DFT results

We ran r2SCAN+rVV10 on caesium antimony bromide (P-3m1) and found that its energy separation ΔE to the next valence band is 1.29 eV.
We ran r2SCAN with HSE06 band edges on H in an interstitial position (H(i)) in CuLa3S7Si (P63) (in the growth regime where the defect forms most readily) and found that its ΔEf(q = +1) with the Fermi energy at the VBM is 0.38 eV, its ΔEf(q = 0) with the Fermi energy at the VBM is 2.58 eV and its ΔEf(q = -1) with the Fermi energy at the VBM is 3.37 eV.
When BMg2Rh2 (Immm) is calculated with r2SCAN, the room-temperature resistivity is 6.7 μΩ-cm.
When CuGaV2 (P4/mmm) is calculated with r2SCAN, the V-site Vzz is 1.38 ×10²¹ V/m², the V quadrupolar asymmetry parameter ηQ is 0.09, the V quadrupolar coupling magnitude is 1.73 MHz, the highest ν_NQR(V) is 0.371 MHz, the Cu-site Vzz is -5.41 ×10²¹ V/m² and the Cu quadrupolar asymmetry parameter ηQ is 0.00.
We ran r2SCAN+U on F3ORbV (Pbam) and found that its bulk elastic modulus is 37 GPa.
We ran r2SCAN on Ba2F5O8Si2Y3 (Pba2) and found that its maximum Pockels coefficient r_max is 1.11 pm/V, its (n³r)_max is 5.50 pm/V and its largest electro-optic n³r normalised to the permittivity along the field is 0.51 pm/V.
When Ba2FeNbO6 (P63/mmc) (at 300 K) is calculated with r2SCAN+U, the Λ_median of heat-carrying phonons is 31 nm, the median phonon group velocity (heat-carrying modes) is 3.0 km/s and the median phonon scattering time for heat-carrying modes is 8.0 ps.
We ran r2SCAN+rVV10 with HSE06 band edges on a Sc-on-Ga antisite (Sc(Ga)) in GaSc3Te6 (Cmc21) (in the growth regime where the defect forms most readily) and found that its ΔEf(q = 0) with the Fermi energy at the VBM is 0.96 eV.
We ran r2SCAN on AuO8RhS2 (C2/m) (remark: has imaginary modes) and found that its most imaginary phonon frequency is -110 cm^-1 and its phonon cut-off frequency ν_max is 1227 cm^-1.
We ran HSE06 on C2LiO6Yb (C2/c) and found that its calculated band-gap energy is 3.68 eV.
We ran r2SCAN shifted to the HSE06 gap on gold(III) oxide chloride (R-3) and found that its real part of the refractive index at 589 nm with the electric field perpendicular to c is 2.47 and its refractive index n in the crystallographic c direction at λ = 589 nm is 2.73.
We ran PET-OMat-S (machine-learned potential) on BGaMn (C2/m) and found that its Debye temperature (elastic) is 527.5 K.
When potassium magnesium orthovanadate (R-3) is calculated with r2SCAN shifted to the HSE06 gap, the real part of the refractive index at 589 nm with the electric field perpendicular to c is 1.79 and the refractive index n in the crystallographic c direction at λ = 589 nm is 1.83.
We ran r2SCAN+rVV10 on Fe2Rb4S5(01-1) surface (P-1) (Rb termination above 2 Rb) and found that its μ_loc (topmost Fe atoms) is 3.39 Bohr magnetons.
We ran r2SCAN+rVV10 on C7H16B9N (Cc) and found that its N-site Vzz is -2.84 ×10²¹ V/m², its N quadrupolar asymmetry parameter ηQ is 0.56, its N quadrupolar coupling magnitude is 1.40 MHz and its highest ν_NQR(N) is 1.25 MHz.
When CeO6Pu2 (P-3m1) is calculated with r2SCAN shifted to the HSE06 gap, the real part of the refractive index at 589 nm with the electric field perpendicular to c is 2.63 and the refractive index n in the crystallographic c direction at λ = 589 nm is 2.61.